Q: What does r2SCAN give for sodium hexafluoroplatinate (#150) (remark: signs depend on the cell's orientation)?
A: The nonlinear optical coefficient d11 is -0.01 pm/V.

Q: What does r2SCAN give for MgCdTe2 (#26) (remark: signs depend on the cell's orientation)?
A: The nonlinear optical coefficient d33 is -30.1 pm/V, the nonlinear optical coefficient d32 is 13.2 pm/V and the nonlinear optical coefficient d31 is 12.8 pm/V.

Task: estimate the r2SCAN result for zinc-blende beryllium selenide (remark: signs depend on the cell's orientation).
Answer: nonlinear optical coefficient d14 3.49 pm/V

Q: What does r2SCAN give for SrWN3 (#1) (remark: signs depend on the cell's orientation)?
A: The nonlinear optical coefficient d22 is 12.9 pm/V, the nonlinear optical coefficient d11 is 9.18 pm/V, the nonlinear optical coefficient d16 is 6.73 pm/V and the nonlinear optical coefficient d23 is -2.72 pm/V.

Task: estimate the r2SCAN result for huntite-type holmium aluminum borate (remark: signs depend on the cell's orientation).
Answer: nonlinear optical coefficient d11 1.77 pm/V

Q: What does r2SCAN give for zinc azide (#5) (remark: signs depend on the cell's orientation)?
A: The nonlinear optical coefficient d22 is 1.45 pm/V, the nonlinear optical coefficient d16 is -1.15 pm/V, the nonlinear optical coefficient d23 is 0.11 pm/V and the nonlinear optical coefficient d14 is -0.03 pm/V.

Task: estimate the r2SCAN result for MgScAlO4 (#160) (remark: signs depend on the cell's orientation).
Answer: nonlinear optical coefficient d22 -0.92 pm/V, nonlinear optical coefficient d33 -0.67 pm/V and nonlinear optical coefficient d31 -0.20 pm/V

Q: What does r2SCAN give for LaSiBO5 stillwellite (#144) (remark: signs depend on the cell's orientation)?
A: The nonlinear optical coefficient d11 is 0.74 pm/V, the nonlinear optical coefficient d33 is -0.64 pm/V, the nonlinear optical coefficient d31 is 0.35 pm/V and the nonlinear optical coefficient d22 is 0.31 pm/V.

Q: What does r2SCAN give for Zn3SeS2 (#9) (remark: signs depend on the cell's orientation)?
A: The nonlinear optical coefficient d33 is -15.3 pm/V, the nonlinear optical coefficient d12 is -10.7 pm/V, the nonlinear optical coefficient d11 is 10.7 pm/V, the nonlinear optical coefficient d32 is 7.66 pm/V, the nonlinear optical coefficient d31 is 7.60 pm/V and the nonlinear optical coefficient d13 is -0.02 pm/V.